At the r²SCAN+rVV10 with HSE06 band edges level, a C atom occupying a Sb lattice site (C$_\text{Sb}$) in rhombohedral CdAlSbTe (space group R3m) (at the chemical potential limit most favorable to the defect) shows a defect formation energy E^f for a mid-gap Fermi level of 2.33 eV.